Calculated properties

Compound & Space group & Case & Theory & Remark & Surface ionization energy [eV] \\
\hline
(11-1) AsS$_{2}$ surface & P2$_{1}$, no. 4 & top layer S, then AsS and 2 S, from the bulk band edges & r²SCAN+rVV10 & - & 5.76 \\
(110) Pb$_{2}$ZrTiO$_{6}$ surface & P4mm, no. 99 & top layer Pb$_{2}$O$_{2}$, then ZrTiO$_{4}$, from the bulk band edges & DFT-r2SCAN & - & 5.11 \\
(01-12) TlTmTe$_{2}$ surface & R-3m, no. 166 & top layer Te, then TlTm, from the bulk band edges & r²SCAN+rVV10 & 4f levels left out & 4.81 \\
(010) BaAg$_{2}$VS$_{4}$ surface & I222, no. 23 & film thickness 3.5 Å & EV93 & - & 4.14 \\
(001) ordered Hf$_{0.875}$Zr$_{0.125}$O$_{2}$ surface & I-4m2, no. 119 & top layer 4 O, then 4 Hf, from the bulk band edges & DFT-HSE06 & - & 9.06 \\
(100) rock-salt CaS surface & Fm-3m, no. 225 & - & DFT-r2SCAN & - & 5.07 \\
Ta2MoO6 & C2/m & (100) surface, ending in Mo over O, from the bulk band edges & DFT-r2SCAN & - & 4.11 \\
(110) Rb$_{3}$AsTe$_{3}$ surface & C2/c, no. 15 & - & r²SCAN+rVV10 & - & 4.25 \\
(102) Cd$_{3}$BeS$_{4}$ surface & I-42m, no. 121 & - & r²SCAN+rVV10 & - & 6.41 \\
(010) wurtzite-stannite Ag$_{2}$HgSnSe$_{4}$ surface & - & - & DFT-PBEsol & - & 5.08 \\
(011) Sr$_{2}$BeAs$_{2}$ surface & Pmmn, no. 59 & - & r²SCAN+rVV10 & - & 2.72 \\
(010) HgZnSSe surface & Pm, no. 6 & film thickness 6.0 Å & DFT-HSE06 & - & 6.31 \\
PtSe$_{2}$Br$_{2}$ & C2/m, no. 12 & 2D sheet, 2-layer & r²SCAN+rVV10 & - & 6.27 \\
(20-1) CsTiBr$_{3}$ surface & C2/m, no. 12 & top layer half a plane of Br, then CsBr, from the bulk band edges & r²SCAN+U+rVV10 & - & 4.69 \\
(10-1) TeOF$_{2}$ surface & P2$_{1}$, no. 4 & top layer F, then F, 2 Te and O, from the bulk band edges & DFT-r2SCAN & - & 8.03 \\
(110) BaSr$_{3}$Bi$_{2}$O surface & I4mm, no. 107 & top layer half a plane of Sr, then BaSrBi$_{2}$O, from the bulk band edges & r²SCAN+rVV10 & - & 2.51 \\
(001) Ti(CO$_{3}$)$_{2}$ surface & P2$_{1}$/c, no. 14 & top layer half a plane of O, then C, from the bulk band edges & DFT-r2SCAN & - & 7.83 \\
(110) ordered LiBr$_{0.5}$I$_{0.5}$ surface & I-42d, no. 122 & film thickness 6.4 Å & DFT-HSE06 & - & 7.26 \\
(11-1) TiSi$_{2}$O$_{6}$ surface & C2/c, no. 15 & top layer O, then Si, from the bulk band edges & DFT-HSE06 & - & 9.57 \\
(110) AgGaAlP$_{5}$ surface & I-4, no. 82 & - & DFT-r2SCAN & - & 5.19 \\
(010) CdHg$_{2}$Te$_{3}$ surface & Cc, no. 9 & film thickness 20.7 Å & HISS & - & 5.57 \\
Cd2Mn3O8 & C2/m & (110) surface, 5.0 Å film & DFT-HSE06 & not the ground state & 6.77 \\
(11-1) Cu$_{2}$ZnSnSeS$_{3}$ surface & P1, no. 1 & top layer S, then CuZn, from the bulk band edges & DFT-HSE06 & - & 6.28 \\
(112) KAgF$_{4}$ surface & I4/mcm, no. 140 & top layer F, then 2 F, from the bulk band edges & DFT-HSE06 & - & 9.93 \\